DFT results

Task: estimate the SevenNet-0+D3(BJ) (machine-learned potential) result for a sheet of MoS2 (two layers, turned 180°, S over a hollow).
Answer: binding energy per unit area between the two layers 0.531 J/m2